{"formula": "K4BaU3O12", "sg": "Fmm2", "xc": "r2SCAN+rVV10", "formation energy [eV/atom]": -3.0}